Compound; Space group; Case; observed; Functional; Remark; Result
AlGa2BiSe6; C2/c; calculated at 300 K; -; r2SCAN+rVV10; -; "frequency below which heat is carried in 100 nm grains (50%) 32 cm-1; frequency below which heat is carried in 100 nm grains (90%) 83 cm-1"
Ca2Cu3P4; Ibam; -; -; r²SCAN; -; resistivity times mean free path along worst axis 32.7 ×10⁻¹⁶ Ω m²
Li2CuPS4; I-4; -; -; LDA; -; "hole mass (harmonic mean over directions) 1.056 m_e; shear modulus (Hill average) 20.75 GPa; Young's modulus (Hill average) 55.12 GPa; elastic constant C11 74.23 GPa; elastic constant C12 37.56 GPa; elastic constant C13 47.04 GPa"
ruthenium; P63/mmc; -; "Ru (cph, P63/mmc): resistivity 5.73 μΩ cm (single crystal, along c, 293.15 K); Ru (hexagonal, P63/mmc): resistivity 7.3 μΩ cm (single crystal, in the basal plane, 298 K)"; r²SCAN; -; "resistivity at 300 K (a) 14 μΩ cm; resistivity at 300 K (c) 16 μΩ cm"
Al3PdLa3Ge2; P-62m; -; -; r²SCAN; -; formation energy -0.8 eV per atom
IrRuCaSi2; I-4m2; -; -; MACE-MPA-0 (machine-learned potential); -; lowest optical phonon at the zone centre (negative if imaginary) 141.3 cm⁻¹
SnAg2Co3; C2/m; -; -; PET-OMat-S (machine-learned potential); -; volume 15 Å³ per atom
VGd4O4Se4; C2/m; -; -; r²SCAN; -; "energy above hull 0.0 meV/atom; cohesive energy 6.02 eV/atom; density 6.95 g/cm³"
Sr4Sn5Si2; P2/m; -; -; r²SCAN; -; volume 30 Å³ per atom
Zn5AuAg; Imma; -; -; r²SCAN; -; field gradient Vzz (Ag) -4.04 ×10²¹ V/m²
InY3N; P63/mmc; -; -; r²SCAN; -; "magnetisation 0.10 T; spin polarisation at Fermi level 75 %"
Fe3LaBa2O9; P-3m1; (01-12) face; -; r²SCAN; may be polar; surface energy 1.0 J/m²